## Co₂Al₅ (No. 194), In_Al (next to 10 Al and 3 Co), 1 in 20
DFT (PBEsol) results
density of states within about 0.4 eV of the Fermi energy: 0.297 states/eV per atom

## Na₂Mg₅(PO₄)₄ (No. 2)
r2SCAN meta-GGA results
NN P–O separation: 1.50 Å
NN Mg–O separation: 1.91 Å
NN Na–O separation: 2.40 Å

## SrZrO3/Ba0.5Sr0.5ZrO3 on PbZrO3(001)
a dielectric-dependent hybrid+SOC results
remark: this method failed a lab check: barrier for electrons
CBM of Ba₀.₅Sr₀.₅ZrO₃ relative to SrZrO₃: -0.335 eV

## C₁₆H₂₈N₁₀O₁₀Zn (No. 2)
HSE06 hybrid DFT results
computed smallest direct gap: 5.01 eV
bandgap calculated with spin–orbit coupling (SOC): 5.01 eV

## NiAu₂(CN)₈·8H₂O (No. 2)
r2SCAN+rVV10 results
formation energy: -0.36 eV/atom

## YTi₂Al₅ (No. 139)
r2SCAN meta-GGA results
ωp: 3.24 eV
√⟨v_F²⟩: 4.06 ×10⁵ m/s
product of electrical resistivity ρ and carrier mean free path λ: 21.9 ×10⁻¹⁶ Ω m²
lowest Drude plasma frequency: 2.26 eV
ωp,max: 3.63 eV
resistivity × MFP along the best axis: 17.8 ×10⁻¹⁶ Ω m²

## MgSc2O (R-3m)
MS-PBEl results
density of states within about 0.4 eV of the Fermi energy: 0.598 states/eV per atom

## MgGa₂SiAs₄ (No. 121)
r2SCAN meta-GGA results
occupation n_4s per Ga atom: 1.1
mean energy of the filled gallium 4s states measured from the valence band edge: -6.90 eV
occupation n_4p per Ga atom: 1.9
occupation n_3p per Si atom: 2.4
occupation n_4s per As atom: 1.5
mean energy of the filled arsenic 4s states measured from the valence band edge: -10.73 eV

## BiS₂ (No. 4)
r2SCAN+SOC results
remark: The undoped crystal's own electrons and holes change the coefficient by 10 μV/K or more up to 10¹⁸ per cm³ at 600 K and up to 10¹⁹ at 900 K, and the second set's often at heavier doping and lower temperature too. Those values, of which some even have their sign reversed, hang on the gap, and on giving electrons and holes the same relaxation time. r2SCAN usually makes a gap too narrow. HSE06 gives these bands a gap of 0.96 eV
S (undoped, highest-σ direction, 600 K): -191 μV K⁻¹
S (undoped, highest-σ direction, 900 K): -265 μV K⁻¹
Seebeck coefficient S of the undoped material at 600 K along the axis of second-highest conductivity: -295 μV K⁻¹
Seebeck coefficient S of the undoped material at 900 K along the axis of second-highest conductivity: -161 μV K⁻¹
600 K undoped thermopower along the axis of third-highest σ: 171 μV K⁻¹
900 K undoped thermopower along the axis of third-highest σ: 105 μV K⁻¹

## Sr₄Bi₂O (No. 107)
r2SCAN+rVV10 results
per-axis rms displacement of Sr atoms from equilibrium at 0 K: 0.046 Å
per-axis rms displacement of Bi atoms from equilibrium at 0 K: 0.036 Å
per-axis rms displacement of O atoms from equilibrium at 0 K: 0.074 Å

## Hf4InGaN2 (P-6m2), (11-20) surface, 8.0 Å film
r2SCAN meta-GGA results
E_vac − EF: 3.40 eV

## Sr₃TeSe₂ (No. 71)
r2SCAN+rVV10 results
Bader volume averaged over Sr sites: 19.9 Å³
Bader volume averaged over Te sites: 50.1 Å³
Bader volume averaged over Se sites: 42.8 Å³